r²SCAN+rVV10 predicts that PdSr$_2$ (space group No. 12) has an absorption cross section per unit volume of a small sphere in water from 400 to 700 nm of 39 μm²/μm³ and an absorption cross section per unit volume of a small sphere in water from 700 to 1350 nm of 7.9 μm²/μm³.
SCAN gives Co$_2$Ti$_3$Si$_3$ (space group No. 63) a density of states within about 0.4 eV of the Fermi energy of 0.734 states/eV per atom.
r²SCAN+rVV10 gives SnCdRb$_2$Se$_4$ (space group No. 121) an E_above_hull of 0.0 meV/atom, an atomization energy per atom of 3.17 eV/atom, a mass per unit volume of 4.99 g cm⁻³ and an E$_{form}$ (SOC) of -1.008 eV/atom.
r²SCAN with HSE06 band edges gives a potassium vacancy (V$_{K}$) in HfKS$_2$F (space group No. 11) (at the chemical potential limit most favorable to the defect) (remark: further charges may be stable) a ΔE$_f$(q = 0) with the Fermi energy at the VBM of 1.35 eV and a ΔE$_f$(q = -1) with the Fermi energy at the VBM of 2.05 eV.
r²SCAN+rVV10 predicts that a Ga(010) coating on HfC(110) has an interface spacing of 1.64 Å.
r2SCAN gives SnIn$_2$Pd$_9$ (space group No. 123) a CIELAB lightness L* of 85, an a* value of 1, a b* of 4 and a chroma C* of 4.
r²SCAN+rVV10 predicts that Bi$_3$MgCa (space group No. 57) has a modulus of the magnesium nuclear quadrupole coupling e²Qq/h of 4.88 MHz and a Mg NQR frequency ν$_{NQR}$ (highest line) of 1.45 MHz.
r2SCAN gives Pd at infinite dilution in L12 PtNi$_3$ (space group No. 221) (remark: it replaces Pt; with a chemical potential of -0.36 eV for the replaced atom) an enthalpy of dissolution of the solute from its elemental form of 0.03 eV.
r2SCAN predicts that TbFeSi (space group I41md) has a formation energy per atom of -0.4 eV/atom.
r2SCAN gives Al$_3$Ga (space group No. 194) a compression modulus of 83 GPa.
r2SCAN predicts that TiPaO$_4$Cl (space group No. 12) has an E(VB) − E(VB−1) of 0.08 eV.
r2SCAN predicts that neutral antisite molybdenum on the bismuth sublattice (Mo$_{Bi}$) in BiMoF$_6$ (space group No. 148) (32-atom simulation cell, with respect to the elemental phases) has a defect formation energy of 0.0 eV.
LDA predicts that Al$_2$Co (space group No. 225) has a lowest zone-center optical phonon frequency (negative if imaginary) of 288.3 cm^-1.
r²SCAN with HSE06 band edges predicts that bismuth-site tin (Sn$_{Bi}$) in Bi$_6$SeO$_{12}$ (space group No. 148) (assuming phase equilibrium with the bulk decomposition products) has an energy of defect formation with the Fermi level at the gap centre of 1.37 eV.
HSE06 gives GeP2Se6 (space group R3) a computed band gap of 1.0 eV.
HSE06 predicts that Tm$_2$PrRb$_3$Te$_6$ (space group No. 12) (remark: 4f levels left out) has a computed band gap of 1.9 eV.